Simulation summary

CdGePAs in I2_12_12_1, #24
functional: PET-OMAD-S (machine-learned potential)
cell volume V: 375.8 Å³
number of atoms in the cell: 16

Ga2Zn3Ni3 in Pmmm, #47
functional: MACE-MPA-0 (machine-learned potential)
cell volume V: 102.8 Å³
number of formula units Z: 1

RhCaSiN in P4/nmm, #129
functional: DFT (PBEsol)
cell volume V (8 atoms): 123.3 Å³

Ga4As3P in P-43m, #215
functional: DFT (PBE)
cell volume V: 183.8 Å³
number of atoms in the cell: 8
volume per atom: 22.97 Å³

SnTiBa2O6 in Fm-3m, #225
functional: DFT (PBEsol)
cell volume V (Z = 4): 530.3 Å³

Al2LaKSi2 in P-3m1, #164
functional: DFT (r2SCAN)
cell volume V (6 atoms): 154.4 Å³

ZnBeTe2 in Cm, #8
functional: DFT (PBEsol)
cell volume V: 397.0 Å³
number of formula units Z: 4

RuNbO4 in Cmmm, #65
functional: DFT (PBE)
cell volume V (Z = 2): 137.5 Å³
volume per atom: 11.45 Å³

GaNbF3 in Pm-3m, #221
functional: DFT (r2SCAN)
cell volume V (5 atoms): 76.05 Å³

BaSr2CaS4 in Cmmm
functional: MS0
cell volume V: 447.5 Å³
number of formula units Z: 2

SnAuLa in P6_3mc, #186
functional: DFT (PBEsol)
cell volume V: 151.5 Å³
number of atoms in the cell: 6

rock-salt zinc polonide
functional: PET-MAD-S 1.6 (machine-learned potential)
cell volume V: 204.9 Å³
number of formula units Z: 4
volume per atom: 25.61 Å³

YTiTaO6 (yttrium titanium tantalate) in P-31c, #163
functional: PBE0
cell volume V: 222.8 Å³
number of atoms in the cell: 18
volume per atom: 12.38 Å³

In2ZnY in C2/m, #12
functional: HSEsol+SOC
cell volume V (8 atoms): 173.9 Å³

PtSn2S6 in P-3m1, #164
functional: rev-vdW-DF2
cell volume V (9 atoms): 192.6 Å³
volume per atom: 21.40 Å³

RuV2 in P-3m1, #164
functional: MACE-MPA-0 (machine-learned potential)
cell volume V: 81.29 Å³
number of formula units Z: 2
volume per atom: 13.55 Å³